orthorhombic Ga3Te3I in Pnma
functional: r2SCAN+rVV10
hole effective mass along [100]: 1.2 m_e
b-axis hole effective mass: 1.4 m_e
m*h,∥c: 5.8 m_e

orthorhombic AuK5O2Br2 in Pbam
functional: r2SCAN+rVV10
m*h,∥c: 4.2 m_e
hole effective mass along [100]: 5.2 m_e
b-axis hole effective mass: 15 m_e

rhombohedral Sc4Ba3O9 in R-3m
functional: DFT-r2SCAN
hole eff. mass (ab plane): 1.1 m_e
m*h,∥c: 3.4 m_e

monoclinic PuCe2Tl3S6 in C2/m
functional: r2SCAN+rVV10
b-axis hole effective mass: 30 m_e

monoclinic BaKAsS4 in P2_1/m
functional: r2SCAN+rVV10
b-axis hole effective mass: 0.35 m_e
hole band mass in a direction inclined at 2° to [100]: 8.0 m_e
valence-band hole effective mass at an angle of 2° to the reciprocal axis c*: 26 m_e

K2CaThS4 in P2/m
functional: r2SCAN+rVV10
hole effective mass at 18° from [101]: 1.1 m_e
b-axis hole effective mass: 1.9 m_e
hole effective mass at 14° from [10−1]: 5.5 m_e

monoclinic AuCs6H3Br2 in C2/m
functional: r2SCAN+rVV10
b-axis hole effective mass: 1.4 m_e
m*h,∥c: 1.9 m_e
effective hole mass mh along the reciprocal axis a*: 13 m_e

tetragonal CoLa2O4 in I4/mmm
functional: r2SCAN+U
hole eff. mass (ab plane): 0.66 m_e